With DFT-PBEsol, we obtain for Zn₃SO₂ [Cmc2₁, #36] a volume of the unit cell of 332.2 Å³ and a number of formula units Z of 4. Calculations on CaMgSe₂ [R3̄m, #166] with PET-OMat-S+D3(BJ) (machine-learned potential) yield a volume of the unit cell (hexagonal axes, 12 atoms) of 270.5 Å³ and a volume per atom of 22.54 Å³. Calculations on Ga₂S₂BrI [Pmm2, #25] with r2SCAN+D3(BJ) yield a volume of the unit cell of 149.9 Å³, a number of formula units Z of 1 and a volume per atom of 24.98 Å³. Calculations on Hf₃NbC₄ [R3̄m, #166] with PET-OMat-S (machine-learned potential) yield a volume of the unit cell (hexagonal axes) of 293.2 Å³ and a number of formula units Z of 3.